Formula & Symmetry & Case & Theory & Remark & Result \\
\hline
RaFe$_{2}$F$_{7}$ & P-1 & - & r2SCAN+U & - & other spins edge below the valence band top 1.76 eV; other spins edge above the conduction band bottom 2.97 eV \\
RbKUS$_{4}$ & Cmcm & - & HSE06 & - & calculated least direct gap 1.35 eV; calculated band gap with spin-orbit coupling 0.96 eV; calculated least direct gap with spin-orbit coupling 0.96 eV \\
HfNi$_{2}$Ir & P4/mmm & - & r²SCAN & - & states at Fermi level with spin-orbit coupling 0.67 per eV per atom; cohesive energy with spin-orbit coupling 6.00 eV/atom \\
K2CuAs & Cmcm & - & HSE06 & - & calculated band gap 1.76 eV \\
Cs2Pb2BrCl5 & Amm2 & - & r2SCAN+rVV10 & - & nearest neighbours (Pb–Cl) 2.83 Å; nearest neighbours (Pb–Br) 2.98 Å; nearest neighbours (Cs–Cl) 3.46 Å \\
Y$_{4}$SiSe$_{3}$ & I4/mmm & - & HSE06 & - & calculated band gap 0.00 eV \\
Rh$_{4}$PdAl$_{5}$ & P4/mmm & - & r²SCAN & - & elastic constant (C11) 344 GPa; elastic constant (C12) 122 GPa; elastic constant (C13) 158 GPa; elastic constant (C33) 272 GPa; elastic constant (C44) 115 GPa; elastic constant (C66) 108 GPa \\
Li$_{2}$AgRhBr$_{6}$ & R3 & - & r2SCAN shifted to the HSE06 gap & - & calculated onset above band gap 0.08 eV; onset of direct absorption at 10 per μm 2.78 eV; direct absorption at 589 nm 0.00 per μm; efficiency of an ideal solar cell 0.5 μm thick by direct absorption 11.0 % \\
Ca3Ni2Sn3 & Cmcm & - & r²SCAN & - & volume 23.2 Å³ per atom \\
Ca2BiVO6 & Cmc21 & (110) surface, ending in O over CaO & r²SCAN & - & surface energy 0.67 J/m² \\
2H-silver iron oxide & - & - & r2SCAN+U & - & elastic constant (C11) 223 GPa; elastic constant (C12) 82.5 GPa; elastic constant (C13) 92.3 GPa; elastic constant (C33) 406 GPa; elastic constant (C44) 11.6 GPa \\
EuOI (europium(III) oxyiodide) & P4/nmm & Al in dilute solid solution & r2SCAN+rVV10 & it replaces Eu & heat of solution at saturation 1.62 eV; change of volume -6.4 Å³ per solute atom \\
Na$_{3}$Cr$_{3}$SiS$_{8}$ & R-3m & - & r²SCAN & - & quadrupole coupling size (Cr) 2.81 MHz; highest NQR line (Cr) 1.43 MHz; field gradient Vzz (Si) 0.119 ×10²¹ V/m²; field gradient's asymmetry (Si) 0.75 \\
PbIn$_{2}$CrF$_{8}$ & P-1 & - & r2SCAN+U & - & magnetisation 0.25 T \\
TaNb$_{2}$B$_{2}$ & P4/mbm & - & r²SCAN & - & quadrupole coupling size (Nb) 11.1 MHz; highest NQR line (Nb) 1.76 MHz; field gradient Vzz (B) -0.13 ×10²¹ V/m²; field gradient's asymmetry (B) 0.06; quadrupole coupling size (B) 0.126 MHz; highest NQR line (B) 0.063 MHz \\
Mo6SnSe8 & R-3 & As substituting for Sn, 1 in 4 & r²SCAN & - & substitution energy 1.36 eV \\